DFT results

* TaCrP4 (Cm, no. 8): r2SCAN elastic constant (C11) 327 GPa, elastic constant (C12) 34.3 GPa, elastic constant (C13) 71.9 GPa, elastic constant (C22) 213 GPa, elastic constant (C23) 93.7 GPa, elastic constant (C33) 282 GPa
* Na3NdBr6 (R3): G0W0 from r2SCAN (remark: 4f levels left out) calculated least direct gap by G0W0, before the exciton 7.36 eV
* SrAsO3 (P1, no. 1): r2SCAN shear modulus 21.5 GPa, Young's modulus 57.3 GPa, Poisson ratio 0.33, density 4.16 g/cm³, hydrostatic bulk modulus 53.1 GPa, universal anisotropy index 2.0
* YPd2Ge2 (I4/mmm, no. 139), isolated Ru solute atom: r2SCAN (remark: it replaces Pd; with a chemical potential of -0.97 eV for the replaced atom) heat of solution from its element -0.47 eV
* LaPdCuAl2 (P4/nmm, no. 129): r2SCAN shear modulus 32.1 GPa, Young's modulus 86.2 GPa, Poisson ratio 0.34, density 6.30 g/cm³, hydrostatic bulk modulus 92.4 GPa, universal anisotropy index 1.4
* Y2GaTe (Cmcm), (101) surface, ending in Y2GaTe over Y2GaTe: r2SCAN+rVV10 work function 3.5 eV
* IrSbSe (Pca21), holes: HSE06 + spin-orbit coupling Seebeck coefficient at 900 K (doping 1e+18 per cm³) 742 μV/K, Seebeck coefficient at 900 K (doping 1e+19 per cm³) 544 μV/K, Seebeck coefficient at 900 K (doping 1e+20 per cm³) 347 μV/K, Seebeck coefficient at 900 K (doping 1e+21 per cm³) 157 μV/K
* CsHg2F7 (Cmmm): HSE06 sizes of the largest moments within atomic spheres (F) 0.33 μB, sizes of the largest moments within atomic spheres (Hg) 0.32 μB
* TcO2 (P21/c), at 300 K: r2SCAN median free path (heat carriers) 82 nm, median speed (heat carriers) 3.9 km/s, median lifetime (heat carriers) 17 ps
* BiIn4SnSe8 (R3m, no. 160): r2SCAN+rVV10 mean interband ε2 from 800 to 2500 nm 3.9
* Ca2ZnSn (Fm-3m, no. 225): r2SCAN permittivity at 633 nm (ε1) -4.2, permittivity at 633 nm (ε2) 14
* ordered Hg0.5Zn0.5Te (P-4m2, no. 115), La_Hg: HSE06 transition level above valence band (+1/0) 0.97 eV, transition level below conduction band (+1/0) 0.00 eV